Calculated properties

[r²SCAN] SrPdSi2 (Cmcm): electric field gradient Vzz at Sr = 2.77 ×10²¹ V/m², asymmetry parameter of the electric field gradient at Sr = 0.38, Sr quadrupolar coupling magnitude = 20.4 MHz, highest zero-field quadrupole resonance frequency of the Sr nuclei = 3.37 MHz, electric field gradient Vzz at Pd = -4.37 ×10²¹ V/m², asymmetry parameter of the electric field gradient at Pd = 0.72
[r²SCAN+rVV10] CsHgRhCl6 (P312): electric field gradient Vzz at Cl = 16.4 ×10²¹ V/m², asymmetry parameter of the electric field gradient at Cl = 0.86, Cl quadrupolar coupling magnitude = 32.3 MHz, highest zero-field quadrupole resonance frequency of the Cl nuclei = 18.0 MHz
[r²SCAN] Ni2Pt3Ga3 (P63/mcm): electric field gradient Vzz at Ni = -4.73 ×10²¹ V/m², asymmetry parameter of the electric field gradient at Ni = 0.00, Ni quadrupolar coupling magnitude = 18.5 MHz, highest zero-field quadrupole resonance frequency of the Ni nuclei = 9.27 MHz, electric field gradient Vzz at Ga = 6.91 ×10²¹ V/m², asymmetry parameter of the electric field gradient at Ga = 0.10
[r²SCAN+rVV10] ordered W0.5Mo0.5Te1.5Se0.5 (P-6m2): electric field gradient Vzz at W = -17.4 ×10²¹ V/m², asymmetry parameter of the electric field gradient at W = 0.00, electric field gradient Vzz at Se = -11.4 ×10²¹ V/m², asymmetry parameter of the electric field gradient at Se = 0.00
[r²SCAN] BaGa4Ge3 (P4/mmm): electric field gradient Vzz at Ba = -3.04 ×10²¹ V/m², asymmetry parameter of the electric field gradient at Ba = 0.00, Ba quadrupolar coupling magnitude = 17.3 MHz, highest zero-field quadrupole resonance frequency of the Ba nuclei = 8.66 MHz, electric field gradient Vzz at Ga = -6.62 ×10²¹ V/m², asymmetry parameter of the electric field gradient at Ga = 0.31
[r²SCAN] Ca2PdSn (Amm2): electric field gradient Vzz at Pd = -7.09 ×10²¹ V/m², asymmetry parameter of the electric field gradient at Pd = 0.49, Pd quadrupolar coupling magnitude = 113 MHz, highest zero-field quadrupole resonance frequency of the Pd nuclei = 32.5 MHz, electric field gradient Vzz at Sn = -11.7 ×10²¹ V/m², asymmetry parameter of the electric field gradient at Sn = 0.38
[r²SCAN] Nb12ZnIn3 (Pmmm): electric field gradient Vzz at Zn = 0.45 ×10²¹ V/m², asymmetry parameter of the electric field gradient at Zn = 0.14, Zn quadrupolar coupling magnitude = 1.32 MHz, highest zero-field quadrupole resonance frequency of the Zn nuclei = 0.394 MHz
[r²SCAN+U+rVV10] Fe2PdBr6Cl2 (P-3): electric field gradient Vzz at Cl = 10.2 ×10²¹ V/m², asymmetry parameter of the electric field gradient at Cl = 0.00, Cl quadrupolar coupling magnitude = 20.2 MHz, highest zero-field quadrupole resonance frequency of the Cl nuclei = 10.1 MHz
[r²SCAN] Sc7P3 (P63mc): electric field gradient Vzz at P = -3.15 ×10²¹ V/m², asymmetry parameter of the electric field gradient at P = 0.45
[r²SCAN] MgHfIn2 (P4/mmm): electric field gradient Vzz at Mg = 0.15 ×10²¹ V/m², asymmetry parameter of the electric field gradient at Mg = 0.00, Mg quadrupolar coupling magnitude = 0.726 MHz, highest zero-field quadrupole resonance frequency of the Mg nuclei = 0.218 MHz, electric field gradient Vzz at Hf = 19.8 ×10²¹ V/m², asymmetry parameter of the electric field gradient at Hf = 0.00
[r²SCAN] LiCu3MnSe4 (P-43m): electric field gradient Vzz at Li = 0.00 ×10²¹ V/m², electric field gradient Vzz at Cu = -2.12 ×10²¹ V/m², asymmetry parameter of the electric field gradient at Cu = 0.00, Cu quadrupolar coupling magnitude = 11.3 MHz, highest zero-field quadrupole resonance frequency of the Cu nuclei = 5.63 MHz, electric field gradient Vzz at Mn = 0.00 ×10²¹ V/m²
[r²SCAN] LaIr2B2N (I4/mmm): electric field gradient Vzz at N = 1.40 ×10²¹ V/m², asymmetry parameter of the electric field gradient at N = 0.00, N quadrupolar coupling magnitude = 0.694 MHz, highest zero-field quadrupole resonance frequency of the N nuclei = 0.521 MHz
[r²SCAN] ordered Mg0.5Zn0.5Mn2S4 (C2/m): electric field gradient Vzz at Mg = -0.33 ×10²¹ V/m², asymmetry parameter of the electric field gradient at Mg = 0.35, Mg quadrupolar coupling magnitude = 1.61 MHz, highest zero-field quadrupole resonance frequency of the Mg nuclei = 0.470 MHz, electric field gradient Vzz at Zn = -0.98 ×10²¹ V/m², asymmetry parameter of the electric field gradient at Zn = 0.09
[r²SCAN] FrAsP2O8 (P-3): electric field gradient Vzz at P = -5.59 ×10²¹ V/m², asymmetry parameter of the electric field gradient at P = 0.00
[r²SCAN] YMgSi (Pnma): electric field gradient Vzz at Si = 3.01 ×10²¹ V/m², asymmetry parameter of the electric field gradient at Si = 0.05
[r²SCAN] filled skutterudite NpFe4P12: electric field gradient Vzz at Np = 0.00 ×10²¹ V/m², electric field gradient Vzz at Fe = 2.17 ×10²¹ V/m², asymmetry parameter of the electric field gradient at Fe = 0.00, electric field gradient Vzz at P = -6.06 ×10²¹ V/m², asymmetry parameter of the electric field gradient at P = 0.47